Computed values

Task: estimate the r²SCAN shifted to the HSE06 gap result for MgN2Ti [Pnma].
Answer: calculated energy difference ΔE (absorption onset minus band gap) 0.43 eV, direct-transition absorption onset at α = 10 × 10⁴ cm⁻¹ 2.82 eV, α_direct at λ = 589 nm 1.1 per μm and ideal solar cell efficiency η (thickness L = 0.5 μm, direct absorption) 15.9 %

Q: What does r2SCAN give for Al2PPd6 [P-62m]?
A: The absorptive part ε_2 of the interband dielectric function averaged from 800 to 2500 nm is 27.

Task: estimate the LAK result for C3Cd2 [C2/m].
Answer: absorption edge at α = 10 μm⁻¹ 2.820 eV, R at 589 nm 22.65 %, n at 589 nm 2.809, imaginary refractive index (589 nm) 0.130, n at 193 nm 1.625 and imaginary refractive index (193 nm) 1.109

Task: estimate the LDA result for NbCo2Al3 [P4/mmm].
Answer: electronic density of states near the Fermi level (within about 0.4 eV) 0.528 states/eV per atom

Q: What does r2SCAN give for rock salt BaSe [Fm-3m]?
A: The elastic constant C11 is 88.1 GPa, the elastic constant C12 is 14.1 GPa, the elastic constant C13 is 14.1 GPa, the elastic constant C33 is 88.1 GPa, the elastic constant C44 is 16.5 GPa and the elastic constant C66 is 16.5 GPa.

Q: What does r2SCAN give for Ca3Fe3N5 [P1]?
A: The G is 51 GPa and the Young's modulus is 132 GPa.

Q: What does HSE06 with spin–orbit coupling give for holes in BiAuSeS [R3m]?
A: The thermopower at 300 K for a doping level of 1e+18 cm⁻³ is 640 μV/K, the thermopower at 300 K for a doping level of 1e+19 cm⁻³ is 443 μV/K, the thermopower at 300 K for a doping level of 1e+20 cm⁻³ is 253 μV/K and the thermopower at 300 K for a doping level of 1e+21 cm⁻³ is 99 μV/K.

Q: What does r2SCAN give for C3GaNSi3 [Pm]?
A: The per-axis rms displacement of Ga atoms from equilibrium at 0 K is 0.034 Å, the per-axis rms displacement of Si atoms from equilibrium at 0 K is 0.039 Å, the per-axis rms displacement of C atoms from equilibrium at 0 K is 0.047 Å and the per-axis rms displacement of N atoms from equilibrium at 0 K is 0.047 Å.

Task: estimate the r2SCAN result for O4Pd3Tl [Fm-3m].
Answer: Pugh's ratio B/G 3.90, speed of sound (longitudinal) 4.97 km/s, speed of sound (transverse waves) 2.17 km/s, average acoustic velocity 2.45 km/s, Debye temperature 304 K and amorphous limit of the lattice thermal conductivity 0.90 W/m·K

Task: estimate the r2SCAN result for GaPt9Zn2 [P4/mmm].
Answer: partial DOS of Pt 5d states at E_F per eV and Pt atom 0.84, partial DOS of Zn 3d states at E_F per eV and Zn atom 0.016, partial DOS of Ga 4s states at E_F per eV and Ga atom 0.14 and partial DOS of Ga 4p states at E_F per eV and Ga atom 0.13

Task: estimate the r²SCAN+U result for Ca3MnO4 [Pmmm].
Answer: G 77.5 GPa, Young's modulus 193 GPa, Poisson's ratio ν 0.24, density 3.81 g/cm^3, bulk modulus −V(∂P/∂V) 126 GPa and elastic anisotropy (universal index) 0.03

Task: estimate the r2SCAN result for La3AuGa2 [P4/mmm].
Answer: real part of the dielectric function at 633 nm -6.1 and dielectric loss factor ε″ at 633 nm wavelength 20

Task: estimate the r²SCAN+rVV10 result for Bi3STe2 [P-3m1].
Answer: plasma frequency 0.47 eV, rms Fermi velocity ⟨v_F²⟩^(1/2) 2.88 ×10⁵ m/s, ρλ 740 ×10⁻¹⁶ Ω m², smallest intraband plasma frequency 0.32 eV, maximum plasma frequency 0.53 eV and electrical resistivity times electron mean free path (ρ·λ) for transport along the best axis 588 ×10⁻¹⁶ Ω m²

Task: estimate the r2SCAN result for AlPt3Ti2 [Cmmm] (remark: metallic, and in good metals electrons carry most of the heat).
Answer: Pugh's ratio B/G 3.26, speed of sound (longitudinal) 4.63 km/s, speed of sound (transverse waves) 2.16 km/s, average acoustic velocity 2.43 km/s, Debye temperature 293 K and amorphous limit of the lattice thermal conductivity 0.82 W/m·K

Q: What does AMSET (on r²SCAN's bands) give for MgZn2Se3 [Imm2] (light: 450, lifetime: 1, gap: HSE06, bands: semilocal)?
A: The electron mobility (μ_e) of the cell's absorber is 296.2 cm2/V·s and the hole drift mobility in the PV cell is 31.1 cm2/V·s.

Task: estimate the r2SCAN result for Ba2AgF8 [Immm].
Answer: largest magnetic moment from the spin density integrated over an atomic sphere 0.47 μ_B

Q: What does HSE06 give for Be on Si's site next to P on C's site in 4H-SiC [P63mc] (remark: shallow levels aren't counted)?
A: The highest stable q is 1 e and the lowest stable charge state is -1 e.

Task: estimate the r2SCAN result for a self-trapped electron in ScInS2 [R-3m] (remark: no self-trapped carrier was found).
Answer: polaron binding energy 0.00 eV

Q: What does r2SCAN give for Mn2ScSi2 [Pbcm]?
A: The mean net atomic charge of Sc from Bader analysis is 1.53 e, the mean net atomic charge of Mn from Bader analysis is 0.11 e and the mean net atomic charge of Si from Bader analysis is -0.87 e.

Task: estimate the r2SCAN result for InLa3Pt8 [R3m].
Answer: G 48.8 GPa, Young's modulus 131 GPa, Poisson's ratio ν 0.35, density 14.8 g/cm^3, bulk modulus −V(∂P/∂V) 143 GPa and elastic anisotropy (universal index) 0.22

Q: What does r2SCAN give for Al3AuLa3 [C2/m]?
A: The mean net atomic charge of La from Bader analysis is 1.26 e, the mean net atomic charge of Au from Bader analysis is -2.22 e and the mean net atomic charge of Al from Bader analysis is -0.52 e.

Q: What does HSE06 under pressure (with r²SCAN+rVV10's cells and pressures) give for Ho3O6Sc [Ia-3] (remark: 4f levels left out)?
A: The HSE06 minimum direct gap deformation potential dE_g^dir/d ln V is -2.87 eV.

Task: estimate the HSE06 result for ordered Hf0.25Zr0.75O2 [I-42m] (+0.75% biaxial strain in the (100) plane) (remark: doubtful: the differences between the cells may be largely numerical noise or rounding).
Answer: absorption edge at α = 10 μm⁻¹ 5.927 eV and imaginary refractive index (193 nm) 0.443

Task: estimate the r2SCAN result for IrO6TiY [C2/c].
Answer: CBM effective mass 6.90 m₀

Task: estimate the r2SCAN result for RhPdCuSn [F-43m].
Answer: bare conduction-electron plasma energy E_p 5.95 eV, lowest-energy plasmon 13.31 eV, −ε′/ε″ (633 nm) 0.37, solar energy absorption of an opaque layer 40 %, visible light transmittance of a 10 nm film 36 % and absorptive part ε_2 of the interband dielectric function averaged from 800 to 2500 nm 18

Q: What does r²SCAN with spin–orbit coupling give for KP [P212121]?
A: The intrinsic σ/τ along the a axis at 900 K is 0.0037 ×10¹⁸ per Ω m s, the undoped electrical conductivity over relaxation time along the b axis at 900 K is 0.00044 ×10¹⁸ per Ω m s and the undoped electrical conductivity over relaxation time along the c axis at 900 K is 0.00097 ×10¹⁸ per Ω m s.

Task: estimate the r²SCAN-L result for Ge2Te7Ti2 [C2/m].
Answer: electronic density of states near the Fermi level (within about 0.4 eV) 0.517 states/eV per atom

Task: estimate the r2SCAN result for the Ca/CdS(0001) interface.
Answer: interfacial energy -5.09 J/m2

Q: What does PBEsol give for InGa3Al3P7 [R3m]?
A: The lowest optical phonon frequency at Γ (imaginary shown as negative) is 41.36 cm-1.

Task: estimate the r²SCAN+rVV10 result for C25H27N3O4 [P1].
Answer: G 3.4 GPa, Young's modulus 9.3 GPa, Poisson's ratio ν 0.36, density 1.33 g/cm^3, bulk modulus −V(∂P/∂V) 11.0 GPa and elastic anisotropy (universal index) 1.9

Task: estimate the r²SCAN+rVV10 result for As32Cd7GaMg8MoSn15 [P1].
Answer: G 25 GPa and Young's modulus 64 GPa

Task: estimate the r2SCAN result for CuGa3Pd4Sr2 [P-4m2] (remark: metallic, and in good metals electrons carry most of the heat).
Answer: Pugh's ratio B/G 4.80, speed of sound (longitudinal) 3.91 km/s, speed of sound (transverse waves) 1.58 km/s, average acoustic velocity 1.79 km/s, Debye temperature 198 K and amorphous limit of the lattice thermal conductivity 0.54 W/m·K